compound  symmetry  theory  remark  result  experiment
triclinic Gd2Cu(SO4)2(TeO3)2  P-1, No. 2  r2SCAN meta-GGA  -  energy above the convex hull 0.0 meV per atom; atomization energy per atom 4.92 eV atom⁻¹; density 5.34 g/cm³; formation energy with SOC -1.955 eV atom⁻¹  -
monoclinic Sc2Se3  C2/m, No. 12  r2SCAN meta-GGA  -  energy above the convex hull 0.0 meV per atom; atomization energy per atom 5.10 eV atom⁻¹; density 4.49 g/cm³  Sc2Se3 (Fddd): cohesive energy 4.91 eV per atom (heats of formation); Sc2Se3 (Sc2S3 type, orthorhombic, Fddd): density 4.55 g/cm³ (298 K)
orthorhombic RbAgPaSe3  Cmcm, No. 63  r²SCAN+rVV10  -  energy above the convex hull 0.0 meV per atom; atomization energy per atom 4.50 eV atom⁻¹; density 6.36 g/cm³; formation energy with SOC -1.331 eV atom⁻¹  -
tetragonal CrPaSi2O8  I-4m2, No. 119  r²SCAN+U  -  energy above the convex hull 205 meV per atom; density 5.71 g/cm³; formation energy with SOC -3.016 eV atom⁻¹  -
cubic CdUF6  Fm-3m, No. 225  r²SCAN+U  -  energy above the convex hull 89 meV per atom; density 4.50 g/cm³  -
monoclinic ordered Ba3Sb1.5As0.5  P21/c, No. 14  r²SCAN+rVV10  -  energy above the convex hull 67 meV per atom; atomization energy per atom 3.73 eV atom⁻¹; density 4.60 g/cm³; formation energy with SOC -1.249 eV atom⁻¹  -
rhombohedral Ba2YbBiO6  R-3, No. 148  r2SCAN meta-GGA  -  energy above the convex hull 0.0 meV per atom; atomization energy per atom 5.12 eV atom⁻¹; density 8.03 g/cm³; formation energy with SOC -2.539 eV atom⁻¹  -
monoclinic CsAgHfTe3  P21/m, No. 11  r²SCAN+rVV10  -  energy above the convex hull 0.0 meV per atom; atomization energy per atom 3.96 eV atom⁻¹; density 6.59 g/cm³; formation energy with SOC -0.925 eV atom⁻¹  -
monoclinic CuMgF5  C2/c, No. 15  r2SCAN meta-GGA  -  energy above the convex hull 57 meV per atom; atomization energy per atom 3.96 eV atom⁻¹; density 3.75 g/cm³  -
monoclinic Cs2AgPuI6  C2/m, No. 12  r²SCAN+U  -  energy above the convex hull 0.0 meV per atom; density 5.06 g/cm³  -
Na3Sr3SbP2  P-62m  r²SCAN+rVV10  -  energy above the convex hull 20 meV per atom; atomization energy per atom 3.11 eV atom⁻¹; density 3.53 g/cm³; formation energy with SOC -0.988 eV atom⁻¹  -
rhombohedral BaBe2MnCl8  R-3, No. 148  r²SCAN+U  -  energy above the convex hull 24 meV per atom; density 3.06 g/cm³  -
NdBr2Cl  Cmcm  r²SCAN+rVV10  4f levels left out  energy above the convex hull 14 meV per atom; density 4.91 g/cm³  -
monoclinic C13H13FO4  P21, No. 4  r²SCAN+rVV10  -  energy above the convex hull 269 meV per atom; atomization energy per atom 4.91 eV atom⁻¹; density 1.57 g/cm³  -
chalcopyrite NaPN2  -  r2SCAN meta-GGA  -  energy above the convex hull 0.0 meV per atom; atomization energy per atom 4.31 eV atom⁻¹; density 3.17 g/cm³  -
tetragonal CeThN2Te  I4mm, No. 107  r2SCAN meta-GGA  -  energy above the convex hull 5 meV per atom; atomization energy per atom 6.29 eV atom⁻¹; density 8.21 g/cm³; formation energy with SOC -1.934 eV atom⁻¹  -
monoclinic NaTl3Cu4Te2O12  C2/m, No. 12  r2SCAN meta-GGA  -  energy above the convex hull 10 meV per atom; atomization energy per atom 3.80 eV atom⁻¹; density 7.20 g/cm³; formation energy with SOC -0.973 eV atom⁻¹  -
rhombohedral BaNi(CO3)2  R-3m, No. 166  r²SCAN+U  -  energy above the convex hull 41 meV per atom; density 4.35 g/cm³  -
K2BaNp2S7  I4/mmm  r²SCAN+rVV10  -  energy above the convex hull 133 meV per atom; atomization energy per atom 4.61 eV atom⁻¹; density 4.39 g/cm³  -
monoclinic SrCeBr6  C2/m, No. 12  r²SCAN+rVV10  -  energy above the convex hull 49 meV per atom; atomization energy per atom 3.85 eV atom⁻¹; density 4.05 g/cm³  -
monoclinic CH6LiN5O5  P21/c, No. 14  r²SCAN+rVV10  -  energy above the convex hull 331 meV per atom; atomization energy per atom 4.05 eV atom⁻¹; density 1.71 g/cm³  -
cubic FrYbCl3  Pm-3m, No. 221  r²SCAN+rVV10  -  energy above the convex hull 0.0 meV per atom; density 5.35 g/cm³; formation energy with SOC -2.573 eV atom⁻¹  -
monoclinic C10H8CoN14  C2/c, No. 15  r²SCAN+rVV10  -  energy above the convex hull 269 meV per atom; atomization energy per atom 4.97 eV atom⁻¹; density 1.73 g/cm³  -
rhombohedral RbTl2LaCl6  R3, No. 146  r²SCAN+rVV10  -  energy above the convex hull 83 meV per atom; atomization energy per atom 3.80 eV atom⁻¹; density 4.07 g/cm³; formation energy with SOC -2.000 eV atom⁻¹  -